First-principles data

Formula  Symmetry  Theory  Remark  Result
La3Al2Si2O5  Cmmm  GGA-PBE  -  net magnetic moment 0.00 μB per formula unit
NiAs-type NiS  -  r2SCAN+rVV10  -  magnetic moment per formula unit 0.00 μB
rhombohedral Li2Be3Si  R-3m  r²SCAN  -  magnetic moment 0.00 μB/formula unit
monoclinic BaCo2Cu  Cm  r²SCAN  another spin order may be lower  total magnetic moment 2.56 μB per formula unit
ThCr2Si2-type BaCo2As2  -  DFT-LDA  -  net magnetic moment 0.00 μB per formula unit
V2Pd3Au3  Fmmm  GGA-PBEsol  another spin order may be lower  magnetic moment 5.18 μB per formula unit
tetragonal MnNi6Zn  P4/mmm  r²SCAN  -  magnetic moment 6.68 μB per formula unit
tetragonal Sc6Zr2Ti  P42/mnm  r²SCAN  -  magnetic moment 0.00 μB/formula unit
rhombohedral InGeTe  R-3m  r²SCAN  -  total magnetic moment per formula unit 0.00 μB
Be15In2Ge15N32  P1  r2SCANh  -  magnetic moment 0.00 μB per formula unit
BN  P63/mmc  r2SCAN+rVV10  -  net magnetic moment 0.00 μB/formula unit
cubic Pu3Ga  -  DFT-LDA  not the ground state  magnetic moment 15.36 μB/formula unit